Formula  Space group  Theory  Result
hexagonal Nb$_{2}$Ge  P$\bar{6}$2m  DFT-r2SCAN  ΔE$_{f}$ -0.4 eV/atom
Y2Ir3PtAl4  P-4m2  DFT-r2SCAN  N_4d(E$_{F}$) of Y in states/(eV·Y atom) 0.62; N_5d(E$_{F}$) of Ir in states/(eV·Ir atom) 0.38; N_5d(E$_{F}$) of Pt in states/(eV·Pt atom) 0.11; N_3p(E$_{F}$) of Al in states/(eV·Al atom) 0.34
orthorhombic Ag$_{2}$GaAl$_{6}$  Immm  DFT-r2SCAN  shear modulus 17.7 GPa; Young's modulus of elasticity 49.8 GPa; Poisson's ratio 0.40; volumetric mass density 4.99 g/cm³; bulk modulus of elasticity 86.0 GPa; universal elastic anisotropy index 2.3
ScCdNi4  F-43m  DFT-PBEsol  cell volume per atom 13 Å3/atom